A (111̄)-oriented surface of AgCd₂InS₄ [Cm] was studied in DFT-r2SCAN, where its surface formation energy equals 0.4 J/m^2.